WC predicts that Ga2STe2 (Imm2) has a volume of the unit cell (10 atoms) of 284.3 Å³ and a volume per atom of 28.43 Å³. EAM (force field) predicts that tetragonal Ta3Mo5 (P-4m2) has a volume of the unit cell (8 atoms) of 130.8 Å³ and a volume per atom of 16.35 Å³. r2SCAN+rVV10 predicts that rhombohedral Cu3Hf3S8 (R-3m) has a volume of the unit cell (hexagonal axes) of 806.0 Å³, a number of formula units Z of 3 and a volume per atom of 19.19 Å³. DFT (r2SCAN) predicts that orthorhombic OsCu48Sn15 (Fmm2) has a volume of the unit cell of 3569 Å³ and a number of formula units Z of 4. DFT (PBEsol) gives VGeO4 (I41md) a volume of the unit cell (Z = 4) of 230.3 Å³. DFT (PBEsol) gives tetragonal Ce2Pd2In (P4/mbm) a volume of the unit cell (10 atoms) of 222.1 Å³. DFT (r2SCAN) predicts that trigonal AlSn3I5Cl4 (P-3) has a volume of the unit cell of 1017 Å³ and a number of atoms in the cell of 26. DFT (r2SCAN) gives tetragonal LaPd4As2 (P42/mnm) a volume of the unit cell of 249.9 Å³ and a number of atoms in the cell of 14. DFT (LDA) predicts that tetragonal Sc2FeAl4Si2 (I4/mmm) has a volume of the unit cell (Z = 2) of 283.7 Å³. hybrid DFT (HSE06) predicts that tetragonal Ta2Ni (I4/mmm) has a volume of the unit cell (6 atoms) of 92.61 Å³ and a volume per atom of 15.44 Å³. DFT (r2SCAN) predicts that rhombohedral Y2Co3Al (R-3m) has a volume of the unit cell (hexagonal axes, 54 atoms) of 906.1 Å³ and a volume per atom of 16.78 Å³. DFT (r2SCAN) gives triclinic RbAlBr6 (P1) a volume of the unit cell (8 atoms) of 315.4 Å³. r2SCAN+rVV10 gives rhombohedral Bi2Po3 (R-3m) a volume of the unit cell (hexagonal axes) of 552.0 Å³, a number of formula units Z of 3 and a volume per atom of 36.80 Å³. MACE-MPA-0 (machine-learned potential) gives tetragonal HfTiNbN3 (I4mm) a volume of the unit cell (12 atoms) of 130.6 Å³. DFT (PBEsol) gives rhombohedral Pb3GeO8 (R-3) a volume of the unit cell (hexagonal axes) of 424.3 Å³ and a number of formula units Z of 3. DFT (r2SCAN) predicts that orthorhombic TaRh2 (Pnma) has a volume of the unit cell (12 atoms) of 180.7 Å³. DFT (PBE) gives orthorhombic LiLa5Si4 (Amm2) a volume of the unit cell of 556.2 Å³ and a number of formula units Z of 2. r2SCAN+U+rVV10 gives triclinic Co16MoO6(TeO4)(TeO6)3(TeO3)3 (P1) a volume of the unit cell (61 atoms) of 744.8 Å³. DFT (r2SCAN) predicts that AuRuO2 (Imm2) has a volume of the unit cell of 426.9 Å³ and a number of atoms in the cell of 32. DFT (r2SCAN) predicts that rhombohedral SnSb2Te (R-3m) has a volume of the unit cell (hexagonal axes) of 735.1 Å³ and a number of formula units Z of 6. LAK gives cubic HfB12 (hafnium dodecaboride) (Fm-3m) a volume of the unit cell of 402.7 Å³ and a number of atoms in the cell of 52. HSE06+D3 predicts that tetragonal ZnInGaSnP4 (I-4) has a volume of the unit cell of 351.5 Å³ and a number of formula units Z of 2. r2SCAN+rVV10 gives orthorhombic NiRuTaTe2 (Pnma) a volume of the unit cell (20 atoms) of 403.6 Å³. hybrid DFT (HSE06) predicts that monoclinic LaMnF6 (C2/c) has a volume of the unit cell (Z = 4) of 478.7 Å³.